{"compound": "Ca2Ag3Bi3S8", "space_group": "R-3m", "method": "r²SCAN", "magnetic moment per formula unit [μB]": 0.00}
{"compound": "RhCo5", "space_group": "P-62m", "method": "r²SCAN+rVV10", "remark": "another spin order may be lower", "total spin moment [μB per formula unit]": 9.85}
{"compound": "V4Ni2O9F3", "space_group": "Amm2", "method": "PBE+U", "remark": "another spin order may be lower", "total spin moment [μB per formula unit]": 7.00}
{"compound": "Sr3Ir4Ge4", "space_group": "I-43m", "method": "r²SCAN", "total spin moment [μB/formula unit]": 0.00}
{"compound": "FePdNi2", "space_group": "R3m", "method": "r²SCAN", "remark": "another spin order may be lower", "net moment m per formula unit [Bohr magnetons]": 4.80}
{"compound": "Cd(IO3)F", "space_group": "P212121", "method": "HSE", "magnetic moment per formula unit [μB]": 0.00}
{"compound": "Ni9Ga2Ge", "space_group": "P-3m1", "method": "HSE", "remark": "another spin order may be lower", "magnetic moment [μB per formula unit]": 4.02}
{"compound": "Hf3Cr3C4", "space_group": "P3m1", "method": "r²SCAN+rVV10", "remark": "another spin order may be lower", "magnetic moment [μB/formula unit]": 6.69}
{"compound": "RbPdH3", "space_group": "I4/mcm", "method": "r²SCAN", "total magnetic moment [μB per formula unit]": 0.00}
{"compound": "Gd2ReO5", "space_group": "I4/m", "method": "r²SCAN", "net magnetic moment [μB/formula unit]": 0.00}
{"compound": "Be3WMo2N6", "space_group": "P63cm", "method": "r²SCAN", "net magnetic moment [μB/formula unit]": 0.00}
{"compound": "Er2Al", "space_group": "Pnma", "method": "r²SCAN", "remark": "4f moments left out", "total spin moment per formula unit [μB]": 0.00}
{"compound": "CaLaCo", "space_group": "P-3m1", "method": "r²SCAN", "net moment [μB/formula unit]": 0.00}
{"compound": "Mg6As", "space_group": "P-3", "method": "r²SCAN", "total moment μ_tot [μB per formula unit]": 0.00}
{"compound": "Cu3NiF6", "space_group": "P-1", "method": "r²SCAN+U", "total spin moment per formula unit [μB]": 0.00}
{"compound": "Fe3RhN", "space_group": "P4/mmm", "method": "r²SCAN", "total magnetic moment [μB per formula unit]": 10.81}